First-principles data

Ti2Cu3 (P4/nmm), (101) surface plane | DFT (r2SCAN) | work function φ: 3.76 eV
TiTa2AlC2 (P6_3/mmc), (10-10) surface plane, top layer 0.5 Al (out of TiAl), then Ta (out of TaC), C (out of TaC), TiAl0.5 (out of TiAl) and TaC | DFT (r2SCAN) | work function φ: 4.12 eV
YCuSi3 (P2/m), (100) surface, 7.9 Å film | DFT-PBEsol | work function φ: 4.22 eV
Ca7In3O2 (Cmmm), (110) surface, ending in Ca over CaO, Ca and In | DFT (r2SCAN) | work function φ: 2.62 eV
CaNiGe2 (Cmcm), (110) surface plane, top layer Ca, then Ge | DFT (r2SCAN) | work function φ: 3.19 eV
gamma-SrRh2As2, (001) surface plane | DFT (r2SCAN) | work function φ: 1.61 eV
La2Al2Ge (Cmcm), (001) surface plane, top layer La2Al2Ge, then La2Al2Ge | DFT (r2SCAN) | work function φ: 3.45 eV
MgPt5P (P4/mmm), (101) surface plane, top layer Pt, then Pt and Pt | DFT (r2SCAN) | work function φ: 4.93 eV
CaPdIn2 (Cmcm), (010) surface plane | DFT (r2SCAN) | work function φ: 3.04 eV
HfAgZn (I4mm), (100) surface plane, 7.6-Å-thick slab | DFT-PBEsol | work function φ: 4.09 eV
La4TeS3 (R-3m), (01-18) surface | DFT (r2SCAN) | work function φ: 2.24 eV
BaNi2Si2 (Cmcm), (111) surface, ending in Si over Ni | DFT (r2SCAN) | work function φ: 4.33 eV
FeCo2Ni (R3m), (11-20) surface plane, 3.7-Å-thick slab | DFT (r2SCAN) | work function φ: 4.08 eV
CaScIrO6 (P-31c), (10-12) surface plane, top layer O, then O, O and O | DFT (r2SCAN) | work function φ: 6.45 eV
La3N2S (P-3m1), (11-20) surface plane, 7.6-Å-thick slab | DFT (r2SCAN) | work function φ: 2.64 eV
Y2CuAs2, thin (11-20)-oriented layer, thickness ≈ 8 Å, indices referred to the ordered cell, Au substituted for the outermost Cu | DFT (LDA) | work function φ: 4.00 eV